Within PET-OMat-S (machine-learned potential), cubic PdFe4Cr (F-43m, no. 216) is found to have a volume of the unit cell (24 atoms) of 300.3 Å³.

Within PBEsol, rhombohedral ScAgO2 (R-3m, no. 166) is found to have a volume of the unit cell (hexagonal axes, Z = 3) of 190.1 Å³ and a volume per atom of 15.84 Å³.

monoclinic HgPb3S2Se2 (Cm, no. 8) was studied in r²SCAN, where its volume of the unit cell (16 atoms) equals 525.5 Å³ and its volume per atom equals 32.84 Å³.

Within r²SCAN, AgAu5In4Sb4 (P-1) is found to have a volume of the unit cell (14 atoms) of 338.0 Å³.